Simulation summary

Q: What does DFT-r2SCAN give for Ti₃MoRh₂ (P4/mmm)?
A: The energy above hull (E_hull) is 47 meV per atom, the cohesion energy is 5.74 eV/atom, the density of states at the Fermi level is 0.62 per eV per atom, the bare Sommerfeld coefficient is 8.82 mJ/(mol K²) and the ρ is 8.20 g/cm^3.

Q: What does DFT-r2SCAN give for Zr₃O (R-3c)?
A: The energy above hull (E_hull) is 0.0 meV per atom, the cohesion energy is 6.50 eV/atom, the density of states at the Fermi level is 0.34 per eV per atom, the bare Sommerfeld coefficient is 3.24 mJ/(mol K²) and the ρ is 6.69 g/cm^3.

Task: estimate the DFT-r2SCAN result for Zr₂Pd₉Ag (P4/mmm).
Answer: energy above hull (E_hull) 1 meV per atom, cohesion energy 4.87 eV/atom, density of states at the Fermi level 0.36 per eV per atom, bare Sommerfeld coefficient 10.2 mJ/(mol K²) and ρ 10.89 g/cm^3

Task: estimate the r2SCAN+U result for CuZnIrO₄ (Imma).
Answer: energy above hull (E_hull) 77 meV per atom, density of states at the Fermi level 0.09 per eV per atom, bare Sommerfeld coefficient 1.54 mJ/(mol K²), ρ 8.23 g/cm^3 and formation enthalpy with spin-orbit coupling -1.114 eV/atom

Q: What does DFT-r2SCAN give for Ti₂PdAl₈ (P4/mmm)?
A: The energy above hull (E_hull) is 59 meV per atom, the cohesion energy is 4.28 eV/atom, the density of states at the Fermi level is 0.52 per eV per atom, the bare Sommerfeld coefficient is 13.5 mJ/(mol K²) and the ρ is 3.95 g/cm^3.

Q: What does DFT-r2SCAN give for Hf₂ZrIr₃ (Cmmm)?
A: The energy above hull (E_hull) is 110 meV per atom, the cohesion energy is 7.56 eV/atom, the density of states at the Fermi level is 0.64 per eV per atom, the bare Sommerfeld coefficient is 9.12 mJ/(mol K²), the ρ is 16.15 g/cm^3 and the formation enthalpy with spin-orbit coupling is -0.928 eV/atom.

Q: What does DFT-r2SCAN give for Fe4Co3 (R-3m)?
A: The energy above hull (E_hull) is 26 meV per atom, the cohesion energy is 4.87 eV/atom, the density of states at the Fermi level is 0.39 per eV per atom, the bare Sommerfeld coefficient is 6.51 mJ/(mol K²) and the ρ is 8.32 g/cm^3.

Q: What does DFT-r2SCAN give for NiPd₃Sn₆ (P2₁/c)?
A: The energy above hull (E_hull) is 82 meV per atom, the cohesion energy is 3.91 eV/atom, the density of states at the Fermi level is 0.38 per eV per atom, the bare Sommerfeld coefficient is 9.0 mJ/(mol K²), the ρ is 8.75 g/cm^3 and the formation enthalpy with spin-orbit coupling is -0.257 eV/atom.